Simulation summary

Q: What does DFT (r2SCAN) give for Sc6Ir5Ga (Immm)?
A: The imaginary part of the interband dielectric function at 0.5 eV is 90, the imaginary part of the interband dielectric function at 0.75 eV is 134, the imaginary part of the interband dielectric function at 1 eV is 72, the imaginary part of the interband dielectric function at 1.25 eV is 35, the imaginary part of the interband dielectric function at 1.5 eV is 22 and the imaginary part of the interband dielectric function at 2 eV is 10.

Task: estimate the DFT (PBEsol) result for Au$_{3}$Zn (#221).
Answer: ρ(300 K) 14.6 μΩ-cm

Task: estimate the r2SCAN+U result for MnTiO4 (P21/c).
Answer: net magnetization 0.00 μ_B/atom

Q: What does DFT (PBEsol) give for BaLaZn2Si2 (P-3m1)?
A: The softest optical mode frequency at q = 0 (negative if unstable) is 72.69 cm^-1, the basal-plane ρ$_{e}$-ph at 300 K is 59.59 μΩ-cm, the phonon-limited electrical resistivity ρ$_{c}$ at 300 K is 205.9 μΩ-cm, the electron-phonon coupling constant λ is 0.482 and the electronic mean free path at T = 300 K is 3.009 nm.

Q: What does r2SCAN+rVV10 give for melt-quenched amorphous Al-Hf-Si-O-N (cation ratio Al:Hf:Si = 76:17:7, N/(N+O) = 0.08) (remark: a learned potential made the glass)?
A: The average BEC of Al is 2.84 e, the average BEC of Hf is 4.52 e, the average BEC of N is -2.29 e, the average BEC of O is -2.00 e and the average BEC of Si is 3.22 e.

Q: What does r2SCAN+rVV10 give for RbKNiH$_{6}$ (#156)?
A: The magnitude of e²qQ/h at the K site is 3.92 MHz, the highest K NQR frequency is 1.96 MHz, the V$_{zz}$(Ni) is -0.75 ×10²¹ V/m², the EFG asymmetry (Ni) is 0.00, the magnitude of e²qQ/h at the Ni site is 2.94 MHz and the highest Ni NQR frequency is 1.47 MHz.

Task: estimate the DFT (r2SCAN) result for chalcopyrite CuAlSe$_{2}$ (#122) (-1% biaxial strain in the (100) plane) (remark: without LO-TO splitting).
Answer: top zone-centre optical mode 369 cm^-1

As measured, Al4GeO8 (phase not stated) has a density of 3.63 g/cm³.
Task: estimate the DFT (r2SCAN) result for Al$_{4}$GeO$_{8}$ (#12).
Answer: ρ 3.989 g/cc, avg. NN distance r$_{NN}$ 1.793 Å, cell length a 11.73 Å, lattice parameter b 2.911 Å, c 9.145 Å and conventional unit cell angle β 124.6 degrees

Task: estimate the r2SCAN+rVV10 with HSE06 band edges result for a Ba antisite on the Sb site ($\mathrm{Ba_{Sb}}$) in BaSb$_{2}$Se$_{4}$ (#14) (site 4e at 0.4 0.03 0.59, in the growth that favours it most) (remark: further charges may be stable).
Answer: formation energy at the VBM for charge state +1 0.99 eV and formation energy at the VBM for charge state -1 0.79 eV

Task: estimate the DFT (r2SCAN) result for Y2CuAuGe2 (P3m1).
Answer: plasma energy 1.45 eV, rms band velocity at the Fermi level 3.19 ×10⁵ m/s, figure of merit ρ$_{0λ}$ 96.4 ×10⁻¹⁶ Ω m², lowest plasma frequency ω$_{p}$ 0.96 eV, maximum plasma frequency 1.65 eV and best-axis ρλ 77.9 ×10⁻¹⁶ Ω m²

Q: What does DFT (r2SCAN) give for Zr$_{5}$FeAu$_{2}$ (#140)?
A: The ρ is 9.42 g/cc, the decomposition energy (negative if stable) is 8 meV atom⁻¹, the E$_{coh}$ is 5.37 eV atom⁻¹ and the D(E$_{F}$) is 0.84 per eV per atom.

Q: What does r2SCAN+rVV10 give for RbBaTaSe$_{4}$ (#11)?
A: The V$_{zz}$(Rb) is 0.94 ×10²¹ V/m², the EFG asymmetry (Rb) is 0.38, the magnitude of e²qQ/h at the Rb site is 3.04 MHz, the highest Rb NQR frequency is 1.56 MHz, the V$_{zz}$(Ba) is -5.59 ×10²¹ V/m² and the EFG asymmetry (Ba) is 0.92.

Q: What does r2SCAN+rVV10 give for Mg$_{2}$HgSe$_{3}$ (#9)?
A: The average volume of magnesium atoms by Bader partitioning is 6.8 Å3, the average volume of mercury atoms by Bader partitioning is 26.9 Å3 and the average volume of selenium atoms by Bader partitioning is 40.4 Å3.

Task: estimate the derived from AMSET without the carriers' screening of phonons (r2SCAN's bands fitted to HSE06's, with spin-orbit coupling), and from the phonons' Boltzmann equation (r2SCAN) result for CaZn2As2 (P-3m1) (temperature: 300).
Answer: n-type zT_max at 600 K with κ$_{lat}$ extrapolated from 300 K 0.64

Task: estimate the r2SCAN+U result for MnScThO$_{5}$ (#55).
Answer: maximum atomic magnetic moment μ$_{max}$ 3.34 μB, net magnetization 0.00 T and ferromagnetic stabilization energy relative to the lowest competing magnetic order -14 meV per magnetic atom

Task: estimate the DFT (r2SCAN) result for PrNb$_{3}$O$_{9}$ (#14).
Answer: average volume of praseodymium atoms by Bader partitioning 16.8 Å3, average volume of niobium atoms by Bader partitioning 9.2 Å3 and average volume of oxygen atoms by Bader partitioning 13.9 Å3

Q: What does r2SCAN+rVV10 give for LiScGeSe3 (P21/m)?
A: The electron mass parallel to the b-axis is 0.33 m_0, the m$_{e}$* (25° from [100]) is 3.2 m_0 and the effective mass of electrons at an angle of 3° to [101] is 29 m_0.

Task: estimate the r2SCAN+SOC result for TiPd7 (Fm-3m).
Answer: ΔE$_{f}$ -0.33 eV atom⁻¹

Q: What does DFT (r2SCAN) give for Ni2CrS4 (Imma)?
A: The C$_{11}$ is 153 GPa, the C$_{12}$ is 50.1 GPa, the C$_{13}$ is 52.2 GPa, the C$_{22}$ is 148 GPa, the C$_{23}$ is 65.2 GPa and the C$_{33}$ is 139 GPa.

Task: estimate the optB86b-vdW result for Cu2PbGe3As6 (P1) (remark: doubtful: it includes the strain energy of another functional's geometry).
Answer: ΔE$_{f}$ 0.05 eV atom⁻¹

Task: estimate the DFT (r2SCAN) result for Hf2Te5 (P21/m).
Answer: net magnetization 0.00 μ_B/atom

Q: What does DFT (r2SCAN) give for Y$_{2}$MgPt$_{4}$Ge$_{3}$ (#115)?
A: The absorption cross section per unit volume of a small sphere in water from 400 to 700 nm is 20 μm²/μm³ and the absorption cross section per unit volume of a small sphere in water from 700 to 1350 nm is 8.1 μm²/μm³.

Task: estimate the DFT (r2SCAN) result for a neutral Zn antisite on the Pd site ($\mathrm{Zn_{Pd}}$) in Pd$_{2}$NiZn (#123) (32-atom cell).
Answer: density of states within about 0.4 eV of the Fermi energy 0.823 states/eV per atom

Q: What does DFT (r2SCAN) give for Y3Cu2Zn (P-3m1) (remark: metallic, and in good metals electrons carry most of the heat)?
A: The B/G is 1.95, the longitudinal sound velocity is 4.50 km/s, the v$_{t}$ is 2.48 km/s, the mean sound speed is 2.76 km/s, the T$_{Debye}$ is 297 K and the minimum lattice thermal conductivity is 0.68 W/(m·K).